Calculated properties

| compound | space group | method | result |
|---|---|---|---|
| trigonal MgAg2Te2 | P-3m1 | GGA-PBEsol | lowest zone-center optical phonon frequency (negative if imaginary) 66.89 cm-1; mean linear thermal expansivity at 300 K 19.00 ppm/K; basal-plane linear expansion coefficient α⊥ at 300 K 23.96 ppm/K; linear expansion coefficient α∥c at 300 K 9.079 ppm/K; Grüneisen parameter at 300 K 1.935; isobaric heat capacity Cp at T = 300 K 125.70 J/(mol K) |
| orthorhombic Sc2Se3 | Immm | PET-OMAD-S (machine-learned potential) | lowest zone-center optical phonon frequency (negative if imaginary) 68.61 cm-1; mean linear thermal expansivity at 300 K 11.16 ppm/K; Grüneisen parameter at 300 K 0.967; isobaric heat capacity Cp at T = 300 K 119.20 J/(mol K); entropy at 298.15 K 177.10 J/(mol K) |